First-principles data

r²SCAN+rVV10 predicts that Pu2BrCl8 in P-1 has a band centre from the valence band top (filled shells, Cl 3p) of -1.86 eV.

r²SCAN+rVV10 predicts that Rb$_{2}$SiSeS$_{2}$ in C2/m has a band centre from the valence band top (filled shells, S 3p) of -2.15 eV.

r²SCAN+rVV10 predicts that Al2SbP in I-42d has a band centre from the valence band top (filled shells, P 3p) of -3.13 eV.

r²SCAN+rVV10 gives TlAg2AsCl6 in R3 a band centre from the valence band top (filled shells, As 4s) of -9.75 eV, an electrons per atom (filled shells, As 4p) of 2.2, an electrons per atom (filled shells, Cl 3p) of 5.4 and a band centre from the valence band top (filled shells, Cl 3p) of -2.85 eV.

DFT (r2SCAN) gives La3CuSnS7 in P63 a band centre from the valence band top (filled shells, Sn 5s) of -8.59 eV, an electrons per atom (filled shells, Sn 5p) of 2.0, an electrons per atom (filled shells, S 3p) of 4.7 and a band centre from the valence band top (filled shells, S 3p) of -2.37 eV.

r²SCAN+U gives CsFePuCl6 in C2 a band centre from the valence band top (filled shells, Pu 5f) of -0.56 eV, an electrons per atom (filled shells, Cl 3p) of 5.5 and a band centre from the valence band top (filled shells, Cl 3p) of -2.78 eV.

r²SCAN+rVV10 predicts that K$_{3}$InBi$_{2}$ in Ibam has a band centre from the valence band top (filled shells, Bi 6s) of -9.84 eV, an electrons per atom (filled shells, Bi 6p) of 4.1 and a band centre from the valence band top (filled shells, Bi 6p) of -0.94 eV.

DFT (r2SCAN) gives CaLaCuSeS2 in Cmcm a band centre from the valence band top (filled shells, Se 4p) of -2.61 eV, an electrons per atom (filled shells, S 3p) of 5.0 and a band centre from the valence band top (filled shells, S 3p) of -2.56 eV.

r²SCAN+rVV10 gives CsCeHg$_{2}$Br$_{8}$ in P-1 a band centre from the valence band top (filled shells, Hg 5d) of -7.38 eV, an electrons per atom (filled shells, Br 4p) of 5.5 and a band centre from the valence band top (filled shells, Br 4p) of -3.08 eV.

DFT (r2SCAN) gives RbNiPuS3 in Cmcm a band centre from the valence band top (filled shells, Pu 5f) of -1.37 eV, an electrons per atom (filled shells, S 3p) of 4.6 and a band centre from the valence band top (filled shells, S 3p) of -3.22 eV.

r²SCAN+rVV10 predicts that Ag$_{3}$InHfTe$_{4}$ in P-43m has a band centre from the valence band top (filled shells, Hf 5d) of -2.35 eV, an electrons per atom (filled shells, Te 5s) of 1.8, a band centre from the valence band top (filled shells, Te 5s) of -11.03 eV, an electrons per atom (filled shells, Te 5p) of 4.5 and a band centre from the valence band top (filled shells, Te 5p) of -2.50 eV.

r²SCAN+rVV10 predicts that FrCuCm$_{2}$S$_{4}$ in Cmcm has a band centre from the valence band top (filled shells, S 3p) of -2.88 eV.

r²SCAN+rVV10 gives RbCaLaCl$_{6}$ in P-31c a band centre from the valence band top (filled shells, Cl 3p) of -0.75 eV.

r²SCAN+rVV10 gives Cs$_{2}$BaThS$_{4}$ in P2/m a band centre from the valence band top (filled shells, Th 5f) of -0.79 eV, an electrons per atom (filled shells, S 3p) of 5.1 and a band centre from the valence band top (filled shells, S 3p) of -1.11 eV.

r²SCAN+rVV10 predicts that CsAgAl$_{2}$Cl$_{8}$ in P-3 has a band centre from the valence band top (filled shells, Cl 3p) of -2.41 eV.

r²SCAN+rVV10 gives CeHCl$_{5}$ in C2/c a band centre from the valence band top (filled shells, Cl 3p) of -1.19 eV.

r²SCAN+rVV10 gives CsNaPaBr$_{6}$ in P-31c a band centre from the valence band top (filled shells, Br 4p) of -3.29 eV.

r²SCAN+rVV10 predicts that Tl3YAc2Te6 in C2/m has a band centre from the valence band top (filled shells, Ac 5f) of -3.09 eV, an electrons per atom (filled shells, Te 5s) of 1.7, a band centre from the valence band top (filled shells, Te 5s) of -10.63 eV, an electrons per atom (filled shells, Te 5p) of 4.5 and a band centre from the valence band top (filled shells, Te 5p) of -2.16 eV.

r²SCAN+rVV10 predicts that Na$_{3}$Bi$_{2}$MnSe$_{6}$ in P-1 has a band centre from the valence band top (filled shells, Se 4p) of -2.27 eV.

r²SCAN+rVV10 gives Fr$_{2}$PbTe$_{2}$ in Ibam a band centre from the valence band top (filled shells, Te 5p) of -1.47 eV.

r²SCAN+rVV10 predicts that KLiPaSe$_{3}$ in P2$_{1}$/m has a band centre from the valence band top (filled shells, Se 4p) of -2.91 eV.

r²SCAN+rVV10 predicts that Ga2 S1 Se1 Te1 in Cc has a band centre from the valence band top (filled shells, Te 5p) of -2.37 eV, an electrons per atom (filled shells, Se 4p) of 4.4, a band centre from the valence band top (filled shells, Se 4p) of -2.79 eV, an electrons per atom (filled shells, S 3p) of 4.6 and a band centre from the valence band top (filled shells, S 3p) of -2.22 eV.

r²SCAN+rVV10 gives CdGa$_{2}$Br$_{2}$Cl$_{2}$ in C2/m a band centre from the valence band top (filled shells, Br 4p) of -2.04 eV, an electrons per atom (filled shells, Cl 3p) of 5.4 and a band centre from the valence band top (filled shells, Cl 3p) of -2.92 eV.

r²SCAN+rVV10 predicts that Ge$_{3}$TeSe$_{2}$ in P3m1 has a band centre from the valence band top (filled shells, Te 5p) of -3.35 eV, an electrons per atom (filled shells, Se 4p) of 4.3 and a band centre from the valence band top (filled shells, Se 4p) of -3.61 eV.